First-principles data

formula	space group	case	method	remark	result
wolframite-type InVO4	P2/c	V on In's site	HSE06	further charges may be stable	E(2+/+) - E$_{VBM}$ 1.76 eV; E$_{CBM}$ - E(2+/+) 1.28 eV; E(+/0) - E$_{VBM}$ 2.37 eV; donor ionization energy (+/0) 0.67 eV
rhombohedral ordered HgSe$_{0.8}$Te$_{0.2}$	R3m	biaxially strained by +1.5% in the (0001) plane	PBEsol	-	mean atomic volume 31 Å³ per atom
rhombohedral Zn$_2$CuBa	R-3m	-	PET-OMAD-S (machine-learned potential)	-	elastic stiffness constant C$_{44}$ 8.32 GPa; isotropic Poisson ratio (VRH) 0.327
TaIr2Cu	Immm	-	PBEsol	-	DOS near E$_F$ (about ±0.4 eV) 0.569 states/eV per atom
orthorhombic Ag$_2$SrGeS$_4$	I222	-	r2SCAN	-	highest infrared-active longitudinal optical mode frequency 408 cm^-1
P41212 Ti5Si4(100) on F-43m AlSb(110)	-	-	r²SCAN+rVV10	-	shortest nearest-neighbour distance across the interface 2.50 Å; interface dipole potential step ΔV -0.85 eV
β-SeO2	Pmc21	-0.8% biaxial strain in the (001) plane	HSE06+D3(BJ)	-	minimum optical phonon frequency ω$_{min}$ at the Γ point (imaginary modes negative) 46.09 cm^-1
cubic Fe$_2$Mo	Fd-3m	-	r2SCAN	-	imaginary dielectric function ε$_2$ (interband only) at 3 eV 19; imaginary dielectric function ε$_2$ (interband only) at 5 eV 9.7